Calculated properties

Within DFT (r2SCAN), Mo$_{3}$WSe$_{12}$ (R$\bar{3}$, rhombohedral) is found to have a formation enthalpy of -0.29 eV atom⁻¹. Within PBE0, a H interstitial next to an O monovacancy (H$_{i}$–V$_{O}$) in A-type La$_{2}$O$_{3}$ (remark: the atom fills the vacancy) is found to have an E$_{bind}$ (isolated defects minus complex) for V$_{O}$[+2] + H$_{i}$[-1] ⇌ (V$_{O}$-H$_{i}$)[+1] of 1.71 eV. Within DFT (PBEsol), InB4P2Sb3 (R3m) (at 4 GPa) is found to have a lowest optical phonon frequency at Γ (imaginary shown as negative) of 43.84 cm-1. TiNi$_{6}$Cu (P4/mmm, tetragonal) was studied in DFT (r2SCAN), where its density equals 8.70 g cm⁻³, its E$_{hull}$ (compound itself excluded from the hull) equals 42 meV atom⁻¹, its E$_{coh}$ equals 4.75 eV atom⁻¹ and its density of states at the Fermi level equals 0.79 per eV per atom. Mg$_{4}$Pd$_{3}$As (R$\bar{3}$m, rhombohedral) was studied in DFT (r2SCAN), where its bare conduction-electron plasma energy E$_{p}$ equals 5.53 eV, its lowest plasmon frequency equals 13.60 eV, its Q$_{LSP}$ (−ε′/ε″) at 633 nm equals 0.53, its total solar absorptance of an opaque surface equals 33 %, its daylight transmission at 10 nm thickness equals 26 % and its hyperbolic window width equals 0.00 eV. Within r²SCAN+U, BaMoF$_{6}$ (R$\bar{3}$, rhombohedral) is found to have an effective mass of conduction electrons within the a–b plane of 49 m0 and an electron effective mass m$_{e}$* along the c direction of 22 m0. Within HSE06 + spin-orbit coupling, ZrRh$_{3}$B (Pm$\bar{3}$m, cubic) is found to have a ratio of electrical conductivity to relaxation time at 300 K without doping of 17 ×10¹⁸ per Ω m s, a ratio of electrical conductivity to relaxation time at 600 K without doping of 18 ×10¹⁸ per Ω m s and a ratio of electrical conductivity to relaxation time at 900 K without doping of 20 ×10¹⁸ per Ω m s. Within DFT (r2SCAN), La$_{3}$MgFe$_{8}$ (R3m, rhombohedral) is found to have a ρλ along the worst axis of 34.6 ×10⁻¹⁶ Ω m² and a current spin polarization of 27 %. Pd3AuSb6Te2 (R-3) was studied in DFT (r2SCAN), where its plasma frequency equals 3.83 eV, its v$_{F}$,rms equals 5.40 ×10⁵ m/s, its figure of merit ρ$_{0λ}$ equals 19.3 ×10⁻¹⁶ Ω m², its ħω_p,min equals 3.75 eV, its ħω_p (max) equals 3.88 eV and its electrical resistivity times electron mean free path (ρ·λ) for transport along the best axis equals 18.7 ×10⁻¹⁶ Ω m². Sc$_{3}$Cu$_{4}$Si$_{2}$ (P$\bar{6}$2m, hexagonal) was studied in DFT (r2SCAN), where its compression modulus equals 118 GPa. ScHf$_{4}$Fe$_{5}$ (P4/mmm, tetragonal) was studied in DFT (r2SCAN), where its interband imaginary permittivity ε″ at 3 eV equals 23 and its interband imaginary permittivity ε″ at 5 eV equals 12. Within DFT (r2SCAN), Sc3TlC (Pm-3m) is found to have an interband imaginary permittivity ε″ at 0.5 eV of 21, an interband imaginary permittivity ε″ at 0.75 eV of 17, an interband imaginary permittivity ε″ at 1 eV of 14, an interband imaginary permittivity ε″ at 1.25 eV of 13, an interband imaginary permittivity ε″ at 1.5 eV of 13 and an interband imaginary permittivity ε″ at 2 eV of 20.